With the study of a defect in HSE06 (with r2SCAN's lattice and size correction), we obtain for interstitial H in ZrNF (space group P21/c) a HSE06 defect acceptor level above the VBM of 2.41 eV, a deepest defect transition level measured from the nearer of the VBM and CBM (HSE06) of 0.84 eV, a Hi donor depth below the CBM, calculated with the HSE06 hybrid functional of 0.84 eV and a formation energy of interstitial H⁺ at the valence band maximum (HSE06, relative to H2 gas) of -0.65 eV.